Calculated properties

With r2SCAN, we obtain for Ti$_{14}$TaNb intermetallic (space group #38) a maximum sphere-projected spin moment of 0.82 Bohr magnetons.
With r2SCAN, we obtain for La5Ge3 (space group I4/mcm) a maximum sphere-projected spin moment of 0.11 Bohr magnetons.
With r2SCAN, we obtain for Mn4Ni4Pt5 (space group I4/m) a maximum sphere-projected spin moment of 3.88 Bohr magnetons and an E(best non-AM order) − E(best AM order) of -39 meV per magnetic atom.
With r2SCAN, we obtain for Ti$_2$Ni intermetallic (space group #140) a maximum sphere-projected spin moment of 0.62 Bohr magnetons, a mean spin splitting ⟨ΔE$_s$⟩ of the filled bands (topmost 1 eV) of 0.066 eV, a mean spin-splitting energy over the first 1 eV of the unoccupied bands of 0.078 eV and a maximum spin polarisation of the current of 20 %.
Calculations on CoSn3(PO4)4 (space group Pm) with r2SCAN+U yield a maximum sphere-projected spin moment of 2.62 Bohr magnetons.
With r2SCAN, we obtain for V5Mn (space group C2/m) a maximum sphere-projected spin moment of 1.13 Bohr magnetons.
Calculations on Sr$_2$Ca$_2$Cu$_3$GaO$_9$ (space group #46) with r2SCAN yield a maximum sphere-projected spin moment of 0.24 Bohr magnetons, a mean spin splitting ⟨ΔE$_s$⟩ of the filled bands (topmost 1 eV) of 0.002 eV and a mean spin-splitting energy over the first 1 eV of the unoccupied bands of 0.00 eV.
Calculations on the barium calcium manganese oxide Ba$_4$CaMn$_2$O$_9$ (space group #150) with r2SCAN+U yield a maximum sphere-projected spin moment of 2.60 Bohr magnetons, a mean spin splitting ⟨ΔE$_s$⟩ of the filled bands (topmost 1 eV) of 0.006 eV, a mean spin-splitting energy over the first 1 eV of the unoccupied bands of 0.004 eV and an E(best non-AM order) − E(best AM order) of 0.5 meV per magnetic atom.
With r2SCAN+rVV10, we obtain for Rb2NaCuCl6 (space group Fm-3m) a maximum sphere-projected spin moment of 0.83 Bohr magnetons.
With r2SCAN, we obtain for Ba$_2$NiTe$_2$F$_2$ (space group #115) a maximum sphere-projected spin moment of 0.56 Bohr magnetons.
Calculations on MnFeAl$_2$ intermetallic (space group #139) with r2SCAN yield a maximum sphere-projected spin moment of 3.24 Bohr magnetons.
Calculations on the iron ruthenium silicide FeRu$_3$Si$_2$ (space group #123) with r2SCAN yield a maximum sphere-projected spin moment of 3.35 Bohr magnetons.
With r2SCAN, we obtain for L12 VPd$_3$ a maximum sphere-projected spin moment of 1.95 Bohr magnetons.
Calculations on the vanadium molybdenum telluride VMoTe$_4$ (space group #8) with r2SCAN+rVV10 yield a maximum sphere-projected spin moment of 0.71 Bohr magnetons.
Calculations on Pt$_2$MnIn intermetallic (space group #59) with r2SCAN yield a maximum sphere-projected spin moment of 4.15 Bohr magnetons.
Calculations on the barium silver tungsten oxide BaAgW$_2$O$_8$ (space group #2) with r2SCAN yield a maximum sphere-projected spin moment of 0.38 Bohr magnetons.
Calculations on Zr$_3$FeZn intermetallic (space group #69) with r2SCAN yield a maximum sphere-projected spin moment of 1.67 Bohr magnetons.
With r2SCAN+rVV10, we obtain for the sodium barium neptunium sulfide Na$_3$Ba$_2$NpS$_6$ (space group #12) a maximum sphere-projected spin moment of 2.39 Bohr magnetons.
Calculations on the zinc vanadium oxide ZnVO$_3$ (space group #62) with r2SCAN+U yield a maximum sphere-projected spin moment of 0.80 Bohr magnetons, a mean spin splitting ⟨ΔE$_s$⟩ of the filled bands (topmost 1 eV) of 0.016 eV, a mean spin-splitting energy over the first 1 eV of the unoccupied bands of 0.009 eV and an E(best non-AM order) − E(best AM order) of 5.9 meV per magnetic atom.
With r2SCAN, we obtain for the scandium molybdenum carbide Sc$_3$MoC$_4$ (space group #71) a maximum sphere-projected spin moment of 0.36 Bohr magnetons.
Calculations on the sodium uranium neptunium nitride Na$_2$UNpN$_4$ (space group #10) with r2SCAN yield a maximum sphere-projected spin moment of 2.29 Bohr magnetons.
Calculations on the strontium niobium vanadium oxide Sr$_2$NbVO$_6$ (space group #12) with r2SCAN+U yield a maximum sphere-projected spin moment of 1.45 Bohr magnetons and an E(best non-AM order) − E(best AM order) of -30 meV per magnetic atom.
Calculations on V$_2$PTe$_2$ (space group #166) with r2SCAN+rVV10 yield a maximum sphere-projected spin moment of 1.34 Bohr magnetons.
With r2SCAN+U, we obtain for CrO(OH) (space group Pmn21) a maximum sphere-projected spin moment of 2.41 Bohr magnetons and an E(best non-AM order) − E(best AM order) of -19 meV per magnetic atom.